Simulation summary

Cr2 V3 (I4/mmm) by DFT-PBEsol -> compression modulus 228 GPa